DFT results

With DFT (PBEsol), we obtain for Y2Pt3CuAl2 (P3m1, #156) a lowest optical phonon at the zone centre (negative if imaginary) of 69.29 cm⁻¹, a resistivity from phonons at 300 K (in the basal plane) of 17.21 μΩ cm, a resistivity from phonons at 300 K (along c) of 43.05 μΩ cm, an electron-phonon coupling constant λ of 0.379 and an electrons' mean free path at 300 K of 7.210 nm.